DFT results

| formula | symmetry | case | functional | electronic specific heat coefficient [mJ/(mol K²)] |
|---|---|---|---|---|
| In<sub>2</sub>MgRh<sub>3</sub> | Cmmm, no. 65 | (010) surface, 6.7 Å thick film | PBEsol+DMFT | 6.624 |
| Hf<sub>2</sub>MgTi | P4/mmm, no. 123 | - | PBEsol+DMFT | 11.660 |
| Nb3WFe2 | P4/mmm | - | PBEsol+DMFT | 23.550 |
| Mg2Ni3P | P63/mmc | - | PBEsol+DMFT | 10.560 |
| NiRhSi<sub>4</sub> | P4/mmm, no. 123 | - | PBEsol+DMFT | 2.670 |
| HfTe<sub>6</sub>Ti<sub>2</sub> | P-31m, no. 162 | P-31m configuration, 67% heteroatomic pairs | PBEsol+DMFT | 10.098 |
| L10 RhV | - | - | PBEsol+DMFT | 7.350 |
| GaSiTi | Cmcm, no. 63 | (001) plane strained biaxially by +1.2% | PBEsol+DMFT | 4.149 |
| B<sub>2</sub>CrMn | P2/c, no. 13 | 2/2 SL | PBEsol+DMFT | 13.092 |
| Sc3Co2Pd | P4/mmm | - | PBEsol+DMFT | 17.754 |
| B<sub>2</sub>MgMn<sub>2</sub> | I4/mmm, no. 139 | - | PBEsol+DMFT | 27.200 |
| VCrGaC | P-3m1 | - | PBEsol+DMFT | 6.348 |
| Fe<sub>4</sub>V<sub>3</sub> | I4/mmm, no. 139 | - | PBEsol+DMFT | 102.90 |
| Ti3VTe8 | R-3m | sheet, 2 layers | PBEsol+DMFT | 42.73 |
| Co<sub>4</sub>Ni<sub>2</sub>Pd | Cm, no. 8 | - | PBEsol+DMFT | 139.51 |
| Al<sub>5</sub>NiTiW | P2, no. 3 | -1.5% axial strain in the [010] direction | PBEsol+DMFT | 13.312 |